According to r²SCAN, V<sub>6</sub>C<sub>2</sub>N (P-3m1) has a unit cell volume of 286.5 Å³, a number of formula units Z of 3 and a volume per atom of 10.61 Å³.